{"compound": "NaErO2", "space_group": "C2/c", "system": "H(i) center", "method": "HSE06", "remark": "4f levels left out", "(-1/+1) CTL above the VBM [eV]": 4.12, "(-1/+1) CTL below the CBM [eV]": 1.75}